## Ca3SiO (space group P63/mmc)
hybrid DFT (HSE06) results
cell volume: 419.8 Å³
number of formula units Z: 4

## La3In (space group P6_3/mmc, #194)
DFT (r2SCAN) results
cell volume (Z = 2): 263.7 Å³
volume per atom: 32.96 Å³

## TiSnTe4 (space group P3m1, #156)
rVV10 results
cell volume (Z = 1): 187.1 Å³

## α-magnesium hydride
DFT (PBE) results
volume of the unit cell (Z = 2): 61.44 Å³

## Nb3Te5Se (space group Cm)
DFT (LDA) results
cell volume V (Z = 2): 438.3 Å³

## Na2HgBrCl3 (space group Amm2, #38)
BEEF-vdW results
cell volume: 382.6 Å³
number of formula units Z: 2
volume per atom: 27.33 Å³

## Ba6RhZn2 (space group P21/c)
DFT (r2SCAN) results
conventional cell volume: 810.2 Å³
number of formula units Z: 2
volume per atom: 45.01 Å³

## NaCaF3 (space group Pm-3m)
PET-OMat-S (machine-learned potential) results
volume of the conventional unit cell: 87.20 Å³
number of formula units Z: 1

## GeSnTe2 (space group P4/mmm)
DFT (PBEsol) results
unit cell volume: 113.2 Å³
number of formula units Z: 1

## germanium carbide (space group Cmmm, #65)
GFN1-xTB (tight binding) results
unit cell volume (Z = 4): 135.1 Å³

## Al2Ta (space group P6/mmm, #191)
SevenNet-l3i5 (machine-learned potential) results
volume of the conventional unit cell (3 atoms): 48.32 Å³
volume per atom: 16.11 Å³

## XeC2O4F2 (space group C2/m, #12)
HSE06+D3(BJ) results
cell volume (Z = 2): 328.4 Å³

## In4AsP2Te (space group Cmmm, #65)
MACE-MPA-0 (machine-learned potential) results
cell volume: 381.4 Å³
number of formula units Z: 2
volume per atom: 23.84 Å³

## Ni3Ag2IrCu9 (space group Cm, #8)
PET-OMat-S (machine-learned potential) results
volume of the unit cell: 382.1 Å³
number of formula units Z: 2
volume per atom: 12.74 Å³

## MgFe2CrO6 (space group Ima2, #46)
DFT (r2SCAN) results
unit cell volume: 851.2 Å³
number of atoms in the cell: 80

## CaMgPt2 (space group Pmmm)
DFT (r2SCAN) results
unit cell volume (4 atoms): 72.12 Å³
volume per atom: 18.03 Å³

## MoCrB8 (space group C2/m, #12)
PET-OMat-S (machine-learned potential) results
volume of the conventional unit cell: 160.4 Å³
number of atoms in the cell: 20

## 3R-WSe2 (space group R3m)
PBE+D3(BJ) results
cell volume (hexagonal axes, Z = 3): 179.0 Å³

## CaAu2Sn3 (space group C2/m)
DFT (r2SCAN) results
unit cell volume: 586.3 Å³
number of atoms in the cell: 24

## MnPt4 (space group R-3m, #166)
DFT (r2SCAN) results
volume of the unit cell (hexagonal axes, Z = 24): 1804 Å³
volume per atom: 15.03 Å³

## Sr2TiSnO6 (space group I4/m)
DFT (PBEsol) results
conventional cell volume (Z = 2): 250.0 Å³

## Ga4SbAs3 (space group P-43m, #215)
r²SCAN+rVV10 results
unit-cell volume: 191.5 Å³
number of formula units Z: 1
volume per atom: 23.94 Å³

## ordered Zn0.5Cd0.5SnO3 (space group R3, #146)
MACE-MPA-0 (machine-learned potential) results
unit-cell volume (hexagonal axes, 30 atoms): 369.3 Å³
volume per atom: 12.31 Å³

## Mo2SeS3 (space group P2_1/m, #11)
r²SCAN+rVV10 results
unit cell volume: 225.1 Å³
number of formula units Z: 2

## Na2HgSe2 (space group I4/mmm, #139)
r²SCAN+D3(BJ) results
volume of the unit cell (10 atoms): 285.5 Å³

## cubic Laves phase HfCo2
revTPSS results
cell volume V (Z = 8): 313.4 Å³
volume per atom: 13.06 Å³

## Be2Mg3Se2Te3 (space group R3m, #160)
DFT (r2SCAN) results
unit cell volume (hexagonal axes, 30 atoms): 791.8 Å³

## Ru3Ge (space group P6_3/mmc, #194)
hybrid DFT (HSE06) results
unit cell volume: 108.0 Å³
number of formula units Z: 2

## KAuTl4 (space group Pmma, #51)
DFT (r2SCAN) results
conventional cell volume: 361.3 Å³
number of atoms in the cell: 12

## Ti3S5Se (space group Cm, #8)
rVV10 results
volume of the conventional unit cell: 361.8 Å³
number of formula units Z: 2
volume per atom: 20.10 Å³

## Hf3ZrO8 (space group I-42m, #121)
DFT (PBE) results
conventional cell volume: 271.3 Å³
number of formula units Z: 2

## L10 CoPd
DFT (PBEsol) results
remark: not the ground state
volume of the unit cell: 25.64 Å³
number of formula units Z: 1
volume per atom: 12.82 Å³